Simulation summary

compound & space group & method & unit cell volume [Å³] & number of formula units Z \\
\hline
monoclinic NaGaSe$_2$S & No. 8 & SG4 & 231.6 & 2 \\
hexagonal Li$_3$N & No. 191 & DFT (PBEsol) & 43.42 & 1 \\